Simulation summary

Q: What does r²SCAN+rVV10 give for Na<sub>2</sub>CuSbCl<sub>6</sub> in R3, no. 146?
A: The unit cell volume (hexagonal axes) is 743.4 Å³ and the number of atoms in the cell is 30.